Crystal, Symmetry, Method, Remark, Result
Li5Ga2SbSe8, P-42m, r2SCAN+rVV10, -, volume of the conventional unit cell 375.8 Å³; number of formula units Z 1; volume per atom 23.49 Å³
orthorhombic ZrTaMn2, Cmmm, GGA-PBEsol, doubtful: it relaxed to a cell whose proportions differ from the given one's by over 8%, cell volume (8 atoms) 117.2 Å³; volume per atom 14.65 Å³